DFT results

| crystal | symmetry | method | result |
|---|---|---|---|
| Sr3NiRhO6 | R-3c | DFT (r2SCAN) | total magnetic moment 1.79 μB per formula unit |
| GdLuO3 | Pnma | DFT (r2SCAN) | total magnetic moment per formula unit 0.00 μB |
| ZrVTe4 | P2/m | HSE06+D3(BJ) | total spin moment 1.55 μB/formula unit |
| CuP | F-43m | DFT (r2SCAN) | magnetic moment 0.00 μB/formula unit |